{"compound": "indium sulfide (InS)", "space_group": "P-6m2", "method": "r2SCAN+rVV10", "cell volume [Å³]": 210.6, "number of atoms in the cell": 8}
{"compound": "Cd6HgSe7", "space_group": "R3m", "method": "PET-OMAD-S+D3(BJ) (machine-learned potential)", "cell volume (hexagonal axes, 42 atoms) [Å³]": 1148}
{"compound": "SnGe10C3", "space_group": "Imm2", "method": "PBEsol", "cell volume [Å³]": 521.1, "number of formula units Z": 2}
{"compound": "intermetallic CdPdAl2", "space_group": "Fm-3m", "method": "revPBE", "cell volume [Å³]": 276.5, "number of formula units Z": 4, "volume per atom [Å³]": 17.28}
{"compound": "BaGdSb", "space_group": "I4/mmm", "method": "r²SCAN", "cell volume (12 atoms) [Å³]": 440.8}
{"compound": "intermetallic V6MoRh", "space_group": "Cmmm", "method": "LDA", "cell volume [Å³]": 206.0, "number of formula units Z": 2}
{"compound": "intermetallic YZnSn", "space_group": "P6_3/mmc", "method": "r2SCAN+rVV10", "cell volume [Å³]": 134.2, "number of formula units Z": 2, "volume per atom [Å³]": 22.37}
{"compound": "CsCuTiSeS2", "space_group": "P21", "method": "r2SCAN+rVV10", "cell volume [Å³]": 320.2, "number of formula units Z": 2, "volume per atom [Å³]": 26.68}